[r²SCAN] FeCo2Sn2 [Pmma]: cell volume V (10 atoms) = 154.1 Å³
[GGA-PBEsol] CrFe2 [Fmmm]: cell volume V (12 atoms) = 130.2 Å³
[HSE06+D3] CuHgSeI [Pna21]: cell volume V (16 atoms) = 430.6 Å³, volume per atom = 26.91 Å³
[r²SCAN] zirconium monosulfide (ZrS) [C2/m]: cell volume V (20 atoms) = 395.2 Å³
[PET-OMAD-S (machine-learned potential)] ZrSi2 [Cmcm]: cell volume V = 195.6 Å³, number of atoms in the cell = 12, volume per atom = 16.30 Å³
[r²SCAN] ordered ZnS0.25Te0.75 [R3m]: cell volume V (hexagonal axes) = 630.2 Å³, number of atoms in the cell = 24
[vdW-DF3-opt2] AlB2-type zirconium diboride: cell volume V (3 atoms) = 30.57 Å³
[GGA-PBEsol] cerium oxytelluride (Ce2O2Te) [P-3m1]: cell volume V (5 atoms) = 101.0 Å³, volume per atom = 20.19 Å³
[PET-MAD-S 1.6 (machine-learned potential)] calcium magnesium tungstate (Ca2MgWO6) [Fm-3m]: cell volume V = 471.3 Å³, number of formula units Z = 4
[r²SCAN] Mg3BeP2N6 [P1]: cell volume V = 119.8 Å³, number of formula units Z = 1
[r²SCAN+rVV10] ZnC2PH6Cl [P21/c]: cell volume V (Z = 4) = 521.0 Å³, volume per atom = 11.84 Å³
[mBEEF] TaW4 [I4/mmm]: cell volume V = 157.3 Å³, number of formula units Z = 2
[PET-OMat-S (machine-learned potential)] ZnNiP [P4/nmm]: cell volume V (6 atoms) = 80.34 Å³
[GGA-PBEsol] VCoSi [Amm2]: cell volume V (Z = 8) = 274.1 Å³, volume per atom = 11.42 Å³
[CHGNet 0.3.0 (machine-learned potential)] wurtzite indium(III) arsenide: cell volume V = 118.9 Å³, number of atoms in the cell = 4
[r²SCAN+rVV10] CdIn2GeAs4 [I-42m]: cell volume V (16 atoms) = 424.2 Å³, volume per atom = 26.51 Å³
[GGA-PBE] CsCl-type CaTl: cell volume V (2 atoms) = 59.52 Å³
[SevenNet-l3i5 (machine-learned potential)] Heusler Co2FeGe [Fm-3m]: cell volume V (Z = 4) = 188.6 Å³
[GGA-PBEsol] HfNH [F-43m]: cell volume V (12 atoms) = 119.1 Å³, volume per atom = 9.928 Å³
[GFN1-xTB (tight binding)] AuAg6 [R-3m]: cell volume V (hexagonal axes, Z = 3) = 402.4 Å³
[SCAN] lanthanum niobate (LaNbO4) [I41/amd]: cell volume V = 392.1 Å³, number of formula units Z = 4
[r²SCAN] Sc2SiS [R-3m]: cell volume V (hexagonal axes) = 230.4 Å³, number of atoms in the cell = 12
[EAM (force field)] Al2WMo3 [P2/m]: cell volume V = 98.55 Å³, number of formula units Z = 1
[WC] Mg3Zn5Ge4 [P-43m]: cell volume V = 225.6 Å³, number of formula units Z = 1, volume per atom = 18.80 Å³
[r²SCAN+D3(BJ)] W4S5Se3 [Pm]: cell volume V = 227.7 Å³, number of formula units Z = 1
[GGA-PBEsol] titania (TiO2) [P3221]: cell volume V (Z = 3) = 176.6 Å³
[SevenNet-0 (machine-learned potential)] SrMgLaIn [P4mm]: cell volume V = 131.4 Å³, number of formula units Z = 1
[PET-OMat-S (machine-learned potential)] CaSc2Rh3 [P4/mmm]: cell volume V (Z = 1) = 107.5 Å³
[RPBE] strontium hydride chloride (SrHCl) [P63/mmc]: cell volume V = 131.2 Å³, number of atoms in the cell = 6
[PBE+U] Mg3ZnO4 [Pm-3m]: cell volume V = 78.17 Å³, number of formula units Z = 1
[rev-vdW-DF2] HfTe [P4/nmm]: cell volume V (4 atoms) = 97.32 Å³
[r²SCAN+rVV10] YAg3Te3 [R-3]: cell volume V (hexagonal axes) = 1137 Å³, number of formula units Z = 6